Simulation summary

crystal, symmetry, case, theory, remark, result
CrVO3, P1, -, r2SCAN+U, -, formation energy relative to the convex hull 6 meV per atom; theoretical density 5.05 g/cm3
La6Ge2TeSe3, C2/m, -, r2SCAN+rVV10, -, shortest La–Ge bond length 3.01 Å; shortest La–Se bond length 3.03 Å; shortest La–Te bond length 3.20 Å
CsBe2SbCl8, R-3, -, r2SCAN+rVV10, -, density of states effective mass for electrons 7.8 mₑ; conduction-band effective DOS at 300 K 5.5e+20 per cm³; CB1–CB2 separation 0.00 eV; effective hole mass 3.1 mₑ; effective hole mass for density of states calculations 8.1 mₑ; effective DOS N_v (T = 300 K) 5.8e+20 per cm³
C18H14N4O6Zn, P-1, -, r2SCAN+rVV10, -, density of states effective mass for electrons 5.6 mₑ; conduction-band effective DOS at 300 K 3.3e+20 per cm³; CB1–CB2 separation 0.18 eV; effective hole mass 14 mₑ; effective hole mass for density of states calculations 17 mₑ; effective DOS N_v (T = 300 K) 1.7e+21 per cm³
Zr6RuSb2, P-62m, -, DFT (r2SCAN), -, Im ε_inter at ħω = 3 eV 14; Im ε_inter at ħω = 5 eV 11
Lu2SiO5, P21/c, at 600 K, DFT (r2SCAN), -, median phonon mean free path for heat conduction 20 nm; κ-weighted median phonon speed 2.7 km s⁻¹; median τ_ph (heat carriers) 6.6 ps
V2RhGa, P4/mmm, -, DFT (r2SCAN), "The state that began with all its spins parallel has lost its moments, and lies 33 meV per spin above this order in r2SCAN, which is far less than parallel spins do in the model. So its spins don't follow the model, and none of these values can be relied on", magnetic transition temperature from mean-field theory (MFT) 631 K; T_CW -642 K; magnon band width 301 meV
PdTeSe, P21/m, -, DFT (r2SCAN), -, unscreened intraband plasma energy 4.45 eV; minimum unscreened plasma energy over polarizations 3.69 eV; lowest plasmon energy 18.50 eV; plasmonic figure of merit −ε′/ε″ at 633 nm 0.47; solar absorptance α_s (opaque) 31 %; T_vis of a 10 nm film 21 %
Y3PtAl3, C2/m, -, DFT (r2SCAN), -, single-crystal elastic constant C44 51.4 GPa; single-crystal elastic constant C55 40.1 GPa; single-crystal elastic constant C66 33.6 GPa; single-crystal elastic constant C15 -8.5 GPa; single-crystal elastic constant C25 7.5 GPa; single-crystal elastic constant C35 -2.8 GPa
Zr3Sc3Ru2Pt4, I4/mmm, -, MACE-MPA-0 (machine-learned potential), -, minimum optical phonon frequency ω_min at the Γ point (imaginary modes negative) 34.51 cm⁻¹
Fr2Na3I2Br3, C2/m, -, hybrid DFT (HSE06), -, computed energy gap 4.55 eV
Ta2Fe3Ga(10-10), P63/mmc, slab thickness = 8.3 Å, DFT (r2SCAN), -, electron work function 4.37 eV
Sc5NiAl4, P4/mmm, -, DFT (r2SCAN), -, mean atoms-in-molecules (AIM) charge on Sc 1.33 e; mean atoms-in-molecules (AIM) charge on Ni -1.66 e; mean atoms-in-molecules (AIM) charge on Al -1.25 e
MgZrNi2Sb2, I-42d, at T = 300 K, DFT (r2SCAN), -, frequency below which phonons contribute 50% of κ_L 68 cm⁻¹; frequency below which phonons contribute 90% of κ_L 138 cm⁻¹
LiSr2CuO4, P4/mmm, -, DFT (PBEsol), doubtful, ⟨ε_∞⟩ 5.313; zero-frequency electronic refractive index (directional average) 2.305
chalcopyrite silver aluminum ditelluride, -, "P dopant on a Te site (PTe), 1 of 16 replaced", SevenNet-l3i5 (machine-learned potential), -, substitution energy E_sub 0.55 eV
Ca2CoNiN2, Pmmm, "Ir dopant on a Co site (IrCo), 1 of 4 replaced", DFT (LDA), doubtful: it includes the strain energy of another functional's geometry, substitution energy E_sub 0.39 eV
Tb3Cu4Si4, Immm, -, DFT (r2SCAN), -, wavelength of the dip in reflectivity 550 nm; minimum reflectance of the dip 45 %
ML Sb2Te3/Ti2CCl2 interface, -, -, r2SCAN+rVV10, -, energy per unit area to separate the interface into unrelaxed slabs 0.230 J/m^2; interlayer distance 3.57 Å; work function Φ of the contact 4.65 eV; vacuum level shift on adding the 2D layer 0.0421 eV
Y2FeRu3, R-3m, -, DFT (r2SCAN), -, Fermi-level DOS projected onto Y 4d orbitals (per eV per Y atom) 0.34; Fermi-level DOS projected onto Fe 3d orbitals (per eV per Fe atom) 0.63; Fermi-level DOS projected onto Ru 4d orbitals (per eV per Ru atom) 0.92
AuTeBr8, P-1, -, r2SCAN+rVV10, -, electron m* at 5° relative to the a axis 0.74 mₑ; electron effective mass at 24° from the b axis 2.0 mₑ; electron effective mass m_e* at 21° to [01−1] 16 mₑ
TaWIr6, P-6m2, -, hybrid DFT (HSE06), -, computed energy gap 0.00 eV
CuFeF5, P-1, -, r2SCAN+U, -, single-crystal elastic constant C45 -17.4 GPa; single-crystal elastic constant C46 -5.8 GPa; single-crystal elastic constant C56 10.4 GPa
Mg2RuAl, P63/mmc, -, MACE-MPA-0 (machine-learned potential), -, minimum optical phonon frequency ω_min at the Γ point (imaginary modes negative) 95.83 cm⁻¹